Calculations on Sc$_2$TiO$_5$ in C2/m with r²SCAN yield a mass density of 3.73 g/cm3 and an E$_{coh}$ of 6.97 eV atom⁻¹.
With r²SCAN, we obtain for CaAl$_4$As$_4$S in P3m1 a mass density of 3.46 g/cm3 and an E$_{coh}$ of 4.05 eV atom⁻¹.
With r²SCAN, we obtain for Co$_5$GaS$_8$ in F$\bar{4}$3m a mass density of 4.77 g/cm3.
With r²SCAN+rVV10, we obtain for melt-quenched amorphous Si–B–O (31.1 at.% Si, 2.7 at.% B and 66.2 at.% O) (remark: a learned potential made the glass) a ρ of 2.164 g/cm3, an elastic modulus of 62.853 GPa, a cation coordination number (mean) of 3.917, an average bond length of 1.603 Å and a per-atom formation energy of -2.947 eV atom⁻¹.